Simulation summary

Rb2NbPdS4 (Fddd) by r2SCAN+rVV10 -> electron effective mass m_e* along the a direction 1.6 m_0, electron mass parallel to the c-axis 3.3 m_0, conduction-band effective mass along b 3.4 m_0